Simulation summary

r2SCAN+rVV10 predicts that orthorhombic KGdZnS₃ [Cmcm] has a volume of 24 Å³/atom.